{"formula": "CaPa(PO4)2", "sg": "#2", "xc": "HSE06", "computed minimum direct band gap [eV]": 3.11}
{"formula": "tetragonal Ba2SnO4(001)/tetragonal Bi2OS2(001) stack, lattice match 2", "xc": "r²SCAN+rVV10 with HSE06 band edges", "valence band offset (film relative to the substrate) [eV]": 0.289, "conduction band offset (film relative to the substrate) [eV]": 3.77}
{"formula": "CaMnCuC", "sg": "#129", "xc": "r²SCAN+SOC", "magnetocrystalline anisotropy K [MJ/m³]": 1.13, "magnetocrystalline anisotropy energy [meV per magnetic atom]": 0.42, "anisotropy field [T]": 7.1, "magnetic hardness parameter κ": 2.99, "BH_max limit [kJ/m³]": 32, "μ₀M_spin [T]": 0.40}
{"formula": "zinc blende aluminium phosphide", "sg": "#216", "case": "missing P atom (VP)", "xc": "r²SCAN with HSE06 band edges", "no. of unpaired e⁻ (charge +3)": 0.00, "no. of unpaired e⁻ (charge +2)": 1, "no. of unpaired e⁻ (charge +1)": 0.00, "no. of unpaired e⁻ (charge 0)": 1, "no. of unpaired e⁻ (charge -1)": 0.00}